Compound	Symmetry	Method	Density of states at the Fermi energy [per eV per atom]
FeY3Si3	C2/m	DFT (r2SCAN)	0.49
CePaCo2P2	P-3m1	DFT (r2SCAN)	0.44
Ag3Zn7Al2	P2/m	DFT (r2SCAN)	0.22
Cu5Mg7Y	Imm2	DFT (r2SCAN)	0.45
AlGd2Ge6	C2/m	DFT (r2SCAN)	0.25
Ga5Ir	I4/mcm	DFT (r2SCAN)	0.32
InPt2Mg	Pmm2	DFT (r2SCAN)	0.25
Al3PtSc2	R-3m	DFT (r2SCAN)	0.66
AuRhBa2N	P4/mmm	r2SCAN+rVV10	0.39
Ga2Ir3Ti	P4/mmm	DFT (r2SCAN)	0.30
Au6Ca2Ge	Fm-3m	DFT (r2SCAN)	0.36
CuPt3Sc4	Pm	DFT (r2SCAN)	0.59
PaFeSi	Cmcm	DFT (r2SCAN)	0.66
LaPdPtAl	P-6m2	DFT (r2SCAN)	0.47
Ag2Pd3Y2	C2/m	DFT (r2SCAN)	0.35
Mn2CrTi	P4/mmm	DFT (r2SCAN)	0.65
ZnNbHf2	P4/mmm	DFT (r2SCAN)	0.63
Sc6GeC2S3	C2/m	DFT (r2SCAN)	0.12
Cr4MgCuSe8	F-43m	DFT (r2SCAN)	0.38
VTiAs2	P-3m1	DFT (r2SCAN)	0.53
lanthanum aluminum germanide	P63/mmc	DFT (r2SCAN)	0.25
GaPtLaCa	Amm2	DFT (r2SCAN)	0.73
BiGaSc4O	Cmcm	DFT (r2SCAN)	0.57
Sn2Pd3Sb	Cmcm	DFT (r2SCAN)	0.47